Simulation summary

CsTbS2 (space group P63/mmc), p-type transport by r2SCAN with spin–orbit coupling => maximum power factor per unit relaxation time (PF/τ) at room temperature 7.9 ×10¹⁰ W/(m K² s), maximum power factor per unit relaxation time (PF/τ) at 600 K 21 ×10¹⁰ W/(m K² s), maximum power factor per unit relaxation time (PF/τ) at 900 K 37 ×10¹⁰ W/(m K² s)
La2YInO6 (space group P21/c), electrons by HSE06 with spin–orbit coupling => maximum power factor per unit relaxation time (PF/τ) for Seebeck magnitudes ≥ 100 μV/K at 600 K 7.8 ×10¹⁰ W/(m K² s)